Computed values

BaCa2P2 (space group P-3m1)
functional: r²SCAN
conventional cell volume: 154.8 Å³
number of atoms in the cell: 5
volume per atom: 30.96 Å³

HgZnTe2 (space group Pna21)
functional: PET-MAD-S 1.6 (machine-learned potential)
conventional cell volume: 508.4 Å³
number of formula units Z: 4
volume per atom: 31.78 Å³

V3Ru3Os2CuGe (space group R3m)
functional: r²SCAN
conventional cell volume (hexagonal axes): 398.4 Å³
number of formula units Z: 3

VW4SiB2 (space group I4/mcm)
functional: r²SCAN
conventional cell volume (Z = 4): 390.1 Å³

Ge2BiSb3Se8 (space group C222)
functional: GGA-PBEsol
conventional cell volume: 721.0 Å³
number of atoms in the cell: 28

Ag2InGaS4 (space group I-4)
functional: HSE06+D3
conventional cell volume: 356.5 Å³
number of formula units Z: 2
volume per atom: 22.28 Å³

rock salt calcium telluride
functional: r2SCAN+rVV10
conventional cell volume: 255.8 Å³
number of formula units Z: 4

ordered IrSn2Ge0.5Si0.5 (space group P2_1)
functional: DFT-LDA
conventional cell volume: 317.4 Å³
number of atoms in the cell: 16
volume per atom: 19.84 Å³

HfNi2P2 (space group P-3m1)
functional: MACE-MPA-0 (machine-learned potential)
conventional cell volume (5 atoms): 71.94 Å³
volume per atom: 14.39 Å³

TiZr2TaSi4 (space group Pmm2)
functional: GGA-PBEsol
conventional cell volume: 131.7 Å³
number of formula units Z: 1
volume per atom: 16.46 Å³

rock salt sodium chloride
functional: GGA-PBEsol
conventional cell volume: 176.0 Å³
number of atoms in the cell: 8

ordered Sb2S0.5Se0.5Te2 (space group C2/m)
functional: PBE+D3(BJ)
conventional cell volume (20 atoms): 583.1 Å³

titanium monosilicide (space group Cmmm)
functional: optB86b-vdW
conventional cell volume: 57.72 Å³
number of formula units Z: 2
volume per atom: 14.43 Å³

Sr2Rh2Sn3 (space group C2/m)
functional: r²SCAN
conventional cell volume: 343.4 Å³
number of atoms in the cell: 14

Li4V3OF11 (space group P1)
functional: r2SCAN+U
conventional cell volume: 200.3 Å³
number of atoms in the cell: 19
volume per atom: 10.54 Å³

Sr2InNbO6 (space group P21/c)
functional: r²SCAN
conventional cell volume (20 atoms): 268.6 Å³
volume per atom: 13.43 Å³

A15 V3Ir
functional: r²SCAN
conventional cell volume (8 atoms): 107.6 Å³

TiNi6Si (space group P4/mmm)
functional: HSE
conventional cell volume: 86.74 Å³
number of formula units Z: 1

CaMgBi2 (space group P4/nmm)
functional: r2SCAN+rVV10
conventional cell volume: 235.2 Å³
number of formula units Z: 2
volume per atom: 29.40 Å³

Pd3Cu2In (space group P-6m2)
functional: GGA-PBEsol
conventional cell volume (Z = 1): 88.53 Å³

Ga2Al2BAs5 (space group R3m)
functional: GGA-PBEsol
conventional cell volume (hexagonal axes, Z = 3): 627.8 Å³

MoW3S8 (space group R3m)
functional: DFT-LDA
conventional cell volume (hexagonal axes): 605.2 Å³
number of formula units Z: 3

monoclinic gallium(III) selenide
functional: GGA-PBE
conventional cell volume: 525.0 Å³
number of atoms in the cell: 20

zinc blende indium antimonide
functional: GGA-PBE
conventional cell volume: 292.3 Å³
number of formula units Z: 4
volume per atom: 36.54 Å³